First-principles data

- Ge/HgxZn1−xS (x = 0.5) interface, pseudomorphic on Ge(110): HSE06+SOC valence band discontinuity ΔEv (positive if higher in Ge) 1.49 eV, theoretical band gap Eg of Ge 0.716 eV, theoretical band gap Eg of Hg0.5Zn0.5S 1.57 eV
- RuIr in Pmma: r2SCAN mean net atomic charge of Ru from Bader analysis 0.26 e, mean net atomic charge of Ir from Bader analysis -0.26 e
- MgCuAu2 in Fm-3m: r2SCAN Cu–Au nearest-neighbor distance 2.74 Å, Mg–Au nearest-neighbor distance 2.74 Å
- IrSbS in Pca21: r2SCAN αe 0.292, electron polaron binding energy 7.6 meV, electron polaron effective mass 0.70 m_e, αh 0.306, h⁺ polaron binding energy 8.0 meV, polaronic hole mass 0.70 m_e